DFT results

Compound	Symmetry	System	Method	Remark	Result
orthorhombic Pd2 Ta1	Cmcm	biaxially strained by +0.8% in the (001) plane	r²SCAN	doubtful	density of states within about 0.2 eV of the Fermi level 0.455 states/eV per atom; energy relative to the unstrained cell 2.768 meV/atom; mean in-plane stress, positive in tension 3.407 GPa
hexagonal Au1 Ca1 Si2	P63/mmc	-	r2SCAN+rVV10	-	energy of formation -0.28 eV per atom
tetragonal Ag1 Cu2	I4/mmm	at the lattice parameters of Pd2Ag	rMS-RPBEl	-	density of states within about 0.2 eV of the Fermi level 0.338 states/eV per atom; mean Fermi velocity 9.540 10⁵ m/s
HfTi3N4	Cmmm	double counting: fixed, bands: pbesol, kelvin: 600	PBEsol+DMFT at 600 K with a fixed double counting	-	magnetic ions' share of the states at the poorer edge of the gap by DMFT, taken as 0 if there is no gap or a wide band sets it 0.00 %
tetragonal Ba2 In3 Pd4 Sb1	P-4m2	-	r²SCAN	-	nearest neighbours (Pd–In) 2.72 Å; nearest neighbours (Pd–Sb) 2.74 Å; nearest neighbours (Ba–Pd) 3.52 Å
triclinic C23H11F5Te2S2	P-1	-	BEEF-vdW	-	mean electron mass 3.28 electron masses
Ni2Cu3Bi3	P3	-	r2SCAN+rVV10	-	largest atomic moment 0.83 μB; size of the spin polarisation at Fermi level 42 %
monoclinic Hf1 S3 Tl2	P21/m	-	r²SCAN	-	shear modulus 15 GPa; Young's modulus 39 GPa
NiPtO4	Cmmm	-	r2SCAN+U	-	states at the Fermi level per eV per atom of its element (Ni 3d) 0.053; states at the Fermi level per eV per atom of its element (Pt 5d) 0.052; states at the Fermi level per eV per atom of its element (O 2p) 0.051
orthorhombic Al1 B2 Ti2	Cmmm	-	r²SCAN	-	energy of formation -0.82 eV per atom
Ti4Co3Ni	R-3m	-	r²SCAN	-	bulk modulus 159 GPa
orthorhombic Ba1 Ca1 Cd2 F8	Pmmm	-	r²SCAN	-	electrons per atom (filled shells, Ba 5p) 5.9; band centre from the valence band top (filled shells, Ba 5p) -8.18 eV; electrons per atom (filled shells, Cd 4d) 10; band centre from the valence band top (filled shells, Cd 4d) -4.79 eV; electrons per atom (filled shells, F 2p) 5.8; band centre from the valence band top (filled shells, F 2p) -1.31 eV
Co2Al3	I4/mmm	-	rSCAN	-	net moment 0.23 μB per atom
tetragonal Cu1 Ga1 Se4 Sn1	I-4	-	r2SCAN+rVV10 and r2SCAN	-	electron Frohlich coupling 0.199; electron polaron binding 5.2 meV; electron polaron mass 0.13 m_e; hole Frohlich coupling 0.512; hole polaron binding 13 meV; hole polaron mass 1.0 m_e
monoclinic Na1 Ni2 O4	P21/m	-	r2SCAN+U	-	volume 11.0 Å³ per atom
AgBiAuTe3	P21/m	-	r2SCAN+rVV10	-	resistivity times mean free path along worst axis 34.6 ×10⁻¹⁶ Ω m²